Calculated properties

When FeNbTe2 (P21/c) is calculated with r²SCAN+rVV10, the net magnetic moment is 0.50 μB/atom.
When NiCoTe2 (P-4m2) is calculated with r²SCAN+rVV10, the net magnetic moment is 0.00 μB/atom.
We ran r2SCAN on HfZrAu4 (P4/mmm) and found that its net magnetic moment is 0.03 μB/atom.
When huntite-type YGa3(BO3)4 (R32) is calculated with r2SCAN, the net magnetic moment is 0.00 μB/atom.
When Yb2Te5O13 (P-1) is calculated with r²SCAN+rVV10, the net magnetic moment is 0.00 μB/atom.
When Na3Cu2IrO6 (C2/m) is calculated with r2SCAN, the net magnetic moment is 0.00 μB/atom.
When SrPdAu4 (P-6m2) is calculated with r2SCAN, the net magnetic moment is 0.00 μB/atom.
We ran r2SCAN on zinc-blende GaAs (F-43m) and found that its net magnetic moment is 0.00 μB/atom.
When Sr3TiTaO7 (Imm2) is calculated with r²SCAN+U, the net magnetic moment is 0.06 μB/atom.
When La7ScNb24O72 (P1) is calculated with r2SCAN, the net magnetic moment is 0.00 μB/atom.
When CeZnGeH (P3m1) is calculated with r2SCAN, the net magnetic moment is 0.00 μB/atom.
We ran r2SCAN on Mg4As2O (Fd-3m) (remark: the magnetic order is undecided) and found that its net magnetic moment is 0.06 μB/atom.